Calculated properties

Crystal  Symmetry  Case  Theory  Remark  Total energy change on exchanging the positions of two nearby atoms [eV]
A15 Nb3Si  Pm-3n  Nb and Si on each other's sites, charge: 0  r²SCAN  -  0.96
potassium silicide  No. 218  K and Si on each other's sites, charge: 0  r²SCAN  ends as another defect, in which an exchanged atom lies far from the site that it was given  1.97
hafnium silicate  No. 141  Hf and Si on each other's sites, charge: 0  r²SCAN  ends as another defect, in which an exchanged atom lies far from the site that it was given  8.00